Calculated properties

Within r2SCAN+rVV10, Bi2Mg10Te7 (Cmc21) is found to have a magnetic moment of 0.00 μB per formula unit.

Rb2CdMnF6 (Fm-3m) was studied in r2SCAN+U, where its magnetic moment per formula unit equals 0.00 μB.

Within r²SCAN, hexagonal BaO3Tc is found to have a magnetic moment of 0.00 μB per formula unit.

Within r²SCAN, ClGaS (P213) is found to have a total spin moment per formula unit of 0.00 μB.

CuSn3O4 (I4mm) was studied in r²SCAN (remark: not the ground state), where its total spin moment per formula unit equals 0.99 μB.

Within r²SCAN, C4O2Zr9 (P-3c1) is found to have a total magnetic moment of 0.92 μB/formula unit.

Within r2SCAN+rVV10, As2Ba (P21/c) is found to have a net magnetic moment of 0.00 μB per formula unit.

Cr2Pd3Pt5 (Pm) was studied in GGA-PBEsol (remark: not the ground state), where its total magnetic moment per formula unit equals 4.37 μB.

Within r2SCANh, Sr16Bi8Sc6InRhO48 (P-1) is found to have a magnetic moment per formula unit of 0.00 μB.

MgWN2 (P21/m) was studied in r2SCAN+rVV10, where its total spin moment equals 0.00 μB/formula unit.

Within r²SCAN, Cd7Cs8F48In8Re (Cm) (remark: the magnetic order is undecided) is found to have a magnetic moment of 2.03 μB/formula unit.

Within GGA-PBEsol, BeI6In2 (P1) is found to have a total magnetic moment of 0.00 μB per formula unit.

Ba4Fe2Mg2O11 (Amm2) was studied in r²SCAN, where its net magnetic moment equals 0.00 μB per formula unit.

F3P (P63mc) was studied in HSE06+D3, where its magnetic moment equals 0.00 μB per formula unit.

ZrB (R-3m) was studied in GGA-PBEsol, where its net moment equals 0.00 μB/formula unit.

LaRu4P12 (Im-3) was studied in vdW-DF2, where its net moment per formula unit equals 0.00 μB.

Within r²SCAN, FeLi2O2 (Immm) is found to have a total magnetic moment per formula unit of 0.00 μB.

AuCrSe4 (P2/m) was studied in rVV10+SOC, where its net moment per formula unit equals 0.00 μB.

Within HSE, Na2O4W (Fd-3m) is found to have a net moment of 0.00 μB per formula unit.

C5ScTa4 (I4/m) was studied in r²SCAN, where its magnetic moment per formula unit equals 0.00 μB.

Within r²SCAN, BaO4Ru (I-42m) is found to have a magnetic moment of 0.00 μB/formula unit.

Within GGA-PBE, PdFe (P-6m2) (remark: another spin order may be lower) is found to have a net moment of 3.14 μB/formula unit.

Within r2SCAN+U, Nb2V2O5 (C2/m) is found to have a total magnetic moment per formula unit of 0.00 μB.

Within HSE06+D3, rocksalt MgS (Fm-3m) is found to have a total magnetic moment per formula unit of 0.00 μB.

AlO3Sc (R3c) was studied in r²SCAN, where its magnetic moment equals 0.00 μB per formula unit.

MnSi4Ti (F222) was studied in r²SCAN, where its magnetic moment equals 0.00 μB per formula unit.

Within GGA-PBEsol, NpSi2 (C2/c) is found to have a total spin moment per formula unit of 0.00 μB.

MnRuSi2 (P21) was studied in GGA-PBEsol (remark: other calculations of this phase find no net moment), where its magnetic moment equals 0.90 μB/formula unit.

Within r²SCAN, MoRu2 (Cmcm) is found to have a magnetic moment of 0.00 μB/formula unit.

Within PBE+U, Ba4Cr6O16W (Fmm2) is found to have a total magnetic moment of 0.00 μB/formula unit.

F7FeSe (P21) was studied in r2SCAN+U+rVV10, where its total magnetic moment per formula unit equals 0.00 μB.

ThUP2 (R-3m) was studied in GGA-PBE, where its magnetic moment equals 0.00 μB/formula unit.